| crystal | symmetry | theory | electronic density of states at the Fermi level N(EF) [per eV per atom] |
|---|---|---|---|
| hexagonal La₂Mn₃Cu₉P₇ | #174 | r²SCAN | 0.074 |